First-principles data

- half-Heusler HfNiSn (F-43m): HSEsol calculated least direct gap 1.47 eV
- AgVTeO6 (P-31c): r²SCAN+U calculated least direct gap 0.47 eV
- Sr5Ti5O13 (P-1, #2): r²SCAN+U calculated least direct gap 0.42 eV
- TcIrSi3 (Pna2_1, #33): hybrid DFT (HSE06) calculated least direct gap 0.91 eV